{"formula": "HfTi2Fe3Al6", "sg": "Imm2", "xc": "PET-OMat-S (machine-learned potential)", "volume of the unit cell [Å³]": 336.8, "number of atoms in the cell": 24}
{"formula": "TiIrNi2Ge2", "sg": "P4mm", "xc": "optPBE-vdW", "volume of the unit cell (Z = 1) [Å³]": 84.13}
{"formula": "manganese chromium oxide (MnCr2O4)", "sg": "No. 109", "xc": "PBEsol", "volume of the unit cell (Z = 4) [Å³]": 289.4}
{"formula": "Ba2NiMnClF7", "sg": "No. 11", "xc": "r2SCAN+U", "volume of the unit cell [Å³]": 385.7, "number of formula units Z": 2, "volume per atom [Å³]": 16.07}
{"formula": "CoNiCu intermetallic", "sg": "No. 12", "xc": "PET-OMat-S (machine-learned potential)", "volume of the unit cell [Å³]": 133.7, "number of atoms in the cell": 12, "volume per atom [Å³]": 11.14}
{"formula": "La2TiBiO6", "sg": "P4/mmm", "xc": "PBEsol", "volume of the unit cell [Å³]": 145.6, "number of formula units Z": 1}
{"formula": "scandium vanadium oxide (ScVO4)", "sg": "No. 63", "xc": "HSE06", "volume of the unit cell [Å³]": 315.3, "number of formula units Z": 4}
{"formula": "Al2In2PAs3", "sg": "No. 12", "xc": "HSE06", "volume of the unit cell (16 atoms) [Å³]": 318.0, "volume per atom [Å³]": 19.87}
{"formula": "Pt6AuSb", "sg": "Fm-3m", "xc": "r2SCAN+rVV10", "volume of the unit cell (Z = 4) [Å³]": 511.0, "volume per atom [Å³]": 15.97}
{"formula": "tantalum vanadium boride (TaV3B4)", "sg": "No. 25", "xc": "PBE", "volume of the unit cell (Z = 1) [Å³]": 77.68}
{"formula": "silver sodium vanadium fluoride (AgNaVF6)", "sg": "No. 216", "xc": "LDA+U", "volume of the unit cell (36 atoms) [Å³]": 559.3}
{"formula": "Y4Te3", "sg": "R-3m", "xc": "PET-OMAD-S (machine-learned potential)", "volume of the unit cell (hexagonal axes, Z = 3) [Å³]": 614.6, "volume per atom [Å³]": 29.27}
{"formula": "Pb2ZrSnO6", "sg": "I4/m", "xc": "PBEsol", "volume of the unit cell (Z = 2) [Å³]": 274.0}
{"formula": "KOH", "sg": "P21/c", "xc": "revTPSS", "volume of the unit cell (Z = 4) [Å³]": 168.5}
{"formula": "CsCuCdS2", "sg": "Cmme", "xc": "PBEsol", "volume of the unit cell [Å³]": 521.2, "number of formula units Z": 4}
{"formula": "CaPb2TeO6", "sg": "C2/m", "xc": "MS-PBEl", "volume of the unit cell (Z = 2) [Å³]": 296.0}